Computed values

Formula; Theory; Remark; φ_Bn [eV]; φ_Bp [eV]
ML WS2/IrO2(110); r²SCAN+rVV10 with HSE06 band edges; this method failed a lab check: a barrier's change between two contacts, against spectra; 1.52; 0.548